Simulation summary

[r2SCAN] monoclinic InRhCa4 (space group C2/c): calcium 3d density of states at the Fermi energy per eV per calcium atom = 0.27, rhodium 4d density of states at the Fermi energy per eV per rhodium atom = 0.17, indium 5s density of states at the Fermi energy per eV per indium atom = 0.024, indium 5p density of states at the Fermi energy per eV per indium atom = 0.50
[PBEsol] tetragonal BeMgGe2P4 (space group I-4), under biaxial strain of +2% in the (110) plane, other dimensions fixed: lowest zone-center optical phonon frequency (negative if imaginary) = 115.2 cm-1